Calculated properties

1. Ni₂.₂₅Co₀.₇₅B (space group No. 62), random mixed crystal: r2SCAN ΔH_f -0.2 eV per atom
2. Ta₈Zn (space group No. 139): r2SCAN modulus of elasticity in shear 54.5 GPa, modulus of elasticity in tension 149 GPa, Poisson's ratio (μ) 0.37, crystal density 15.8 g/cm³, bulk modulus 192 GPa, elastic anisotropy index Aᵁ 1.2
3. InN₂Sc (space group No. 160), -1.5% biaxial strain in the (0001) plane: LDA computed direct gap E_g,dir 1.609 eV
4. MoS₄Se₄Sn₃ (space group No. 156): rev-vdW-DF2 mean atomic volume 23 A^3/atom
5. As₇In₈PS₃₂ (space group No. 82): HSEsol mean atomic volume 25 A^3/atom
6. As₂O₆Sr (space group No. 15): r2SCAN mean net atomic charge of Sr from Bader analysis 1.72 e, mean net atomic charge of As from Bader analysis 2.82 e, mean net atomic charge of O from Bader analysis -1.23 e
7. SrAg2F6 (space group P21/m): r2SCAN m*_DOS (electrons) 14 mₑ, effective density of states in the conduction band at 300 K 1.3e+21 per cm³, CB1–CB2 separation within the CBM spin channel 0.00 eV, hole effective mass 11 mₑ, valence band DOS mass 11 mₑ, N_V (300 K) 9e+20 per cm³
8. tetragonal YSi₂(101)/scheelite-type ZrGeO₄(103): r2SCAN+rVV10 minimum interfacial distance 1.68 angstrom, interfacial dipole energy -1.30 eV
9. Co₃HfSc₂ (space group No. 123): r2SCAN+SOC magnetic polarization J (spin only) 0.16 T
10. Cl₆Li₂MgPb (space group No. 146): r2SCAN shifted to the HSE06 gap+SOC optical absorption edge at 1 μm⁻¹ (direct transitions only) 4.50 eV, computed onset energy in excess of the band gap E_g 0.00 eV, optical absorption edge at 10 μm⁻¹ (direct transitions only) 4.50 eV, direct absorption coefficient at 589 nm 0.00 per μm, ideal solar conversion efficiency of a 0.5 micron thick PV cell without phonon-assisted absorption 0.0 %
11. Ga₂Ge₂O₇ (space group No. 14): r2SCAN frequency ω of the strongest infrared-active mode 677 cm^-1, IR intensity of the most intense mode 1342 km/mol, total IR intensity 7110 km/mol, wavenumber of the highest-lying longitudinal polar phonon 1079 cm^-1
12. RuZr₂ (space group No. 164), on the lattice of Ta2Ru: r2SCAN average nearest-neighbor distance 2.725 angstrom, average Zr-site bond length (8 nearest neighbors) 2.773 angstrom
13. AgAlHg₂S₄ (space group No. 121), silver antisite on the mercury site (AgHg), in the growth that favours it most: r2SCAN with HSE06 band edges E_form (E_F at midgap) 0.39 eV
14. AgSbSr₂ (space group No. 38): r2SCAN+rVV10 imaginary part of the interband dielectric function at 3 eV 11, imaginary part of the interband dielectric function at 5 eV 5.5
15. Nb₂S₈TaW (space group No. 187), neutral missing sulfur atom (VS) (site 3 of 4), 48-atom cell: rVV10 electronic DOS in a window of about ±0.4 eV centered on the Fermi energy 0.475 states/eV per atom
16. AlCl₄Tl (space group No. 62), p-type transport: r2SCAN+SOC S (900 K, doping 1e+18 cm⁻³) 758 uV/K, S (900 K, doping 1e+19 cm⁻³) 560 uV/K, S (900 K, doping 1e+20 cm⁻³) 361 uV/K, S (900 K, doping 1e+21 cm⁻³) 163 uV/K
17. C22H36F8I2N2O2 (space group P-1): r2SCAN+rVV10 net magnetic moment μ 0.0 μB/atom
18. B₅Ir₂RhW₂ (space group No. 44): r2SCAN ρ × λ (worst axis) 21.3 ×10⁻¹⁶ Ω m²
19. Ge₂LiO₆Sc (space group No. 14): r2SCAN lithium electric field gradient (V_zz) -0.112 ×10²¹ V/m², η_Q(Li) 0.69, size of the Li NMR quadrupolar coupling C_Q 0.108 MHz, highest zero-field quadrupole resonance frequency of the Li nuclei 0.058 MHz, scandium electric field gradient (V_zz) 1.55 ×10²¹ V/m², η_Q(Sc) 0.41
20. MoNaO₆Si₂ (space group No. 15): r2SCAN+U shifted to the HSE06 gap refractive index at 589 nm for light polarized at 41° to a 1.81, index of refraction at 6° to the b-axis for a wavelength of 589 nm 1.82, refractive index (589 nm, 49° from c) 1.87
21. Ag₃RbTe₂(110) surface (space group No. 12), 13.0 Å film: r2SCAN conduction band minimum below the vacuum level 3.0 eV
22. In₃Mg₆Sr₂ (space group No. 189): r2SCAN strontium electric field gradient (V_zz) -0.43 ×10²¹ V/m², η_Q(Sr) 0.00, size of the Sr NMR quadrupolar coupling C_Q 3.15 MHz, highest zero-field quadrupole resonance frequency of the Sr nuclei 0.525 MHz, indium electric field gradient (V_zz) 4.40 ×10²¹ V/m², η_Q(In) 0.62
23. Al₂K₃Mn₅O₁₄ (space group No. 8): r2SCAN+rVV10 maximum on-site magnetic moment 3.24 Bohr magnetons, saturation magnetic polarisation J_s 0.00 T, ferromagnetic stabilization energy relative to the lowest competing magnetic order -7 meV per magnetic atom
24. CaSbSc (space group No. 129): r2SCAN+rVV10 Sc-site μ_spin magnitude (incl. SOC) 0.42 Bohr magnetons